First-principles data

Sr4Te3Se [P2/c] was studied in r2SCAN+rVV10 and r2SCAN, where its frequency of the strongest IR mode equals 120 cm⁻¹, its intensity of the strongest IR band equals 241 km/mol, its sum of infrared (IR) band intensities equals 1340 km/mol and its highest polar LO phonon frequency equals 178 cm⁻¹.
Holes in BaIr2B2 [I4/mmm] was studied in r2SCAN with spin–orbit coupling (remark: The undoped crystal's own electrons and holes change the coefficient by 10 μV/K or more up to 10²¹ per cm³ at 300 K, up to 10²¹ at 600 K and up to 10²¹ at 900 K, and the second set's often at heavier doping and lower temperature too. Those values hang on the overlap, and on giving electrons and holes the same relaxation time. r2SCAN can close a real gap. HSE06 gives these bands no gap), where its Seebeck coefficient at 300 K and a carrier concentration of 1e+18 cm⁻³ equals 5 μV K⁻¹, its Seebeck coefficient at 300 K and a carrier concentration of 1e+19 cm⁻³ equals 5 μV K⁻¹, its Seebeck coefficient at 300 K and a carrier concentration of 1e+20 cm⁻³ equals 5 μV K⁻¹ and its Seebeck coefficient at 300 K and a carrier concentration of 1e+21 cm⁻³ equals 4 μV K⁻¹.